DFT results

I4$_{1}$md TaP(001)/Pm$\bar{3}$m LuMg(100) junction
functional: r2SCAN+rVV10
junction contact potential: 1.31 eV